Simulation summary

When γ-germanium selenide [P6<sub>3</sub>mc] is calculated with r2SCAN+SOC (remark: The undoped crystal's own electrons and holes change the coefficient by 10 μV/K or more up to 10¹⁹ per cm³ at 300 K, up to 10²⁰ at 600 K and up to 10²⁰ at 900 K, and the second set's often at heavier doping and lower temperature too. Those values, of which some even have their sign reversed, hang on the gap, and on giving electrons and holes the same relaxation time. r2SCAN usually makes a gap too narrow. HSE06 gives these bands a gap of 0.21 eV), the intrinsic Seebeck coefficient at 300 K is -126 uV/K, the intrinsic Seebeck coefficient at 600 K is -98 uV/K and the intrinsic Seebeck coefficient at 900 K is -86 uV/K.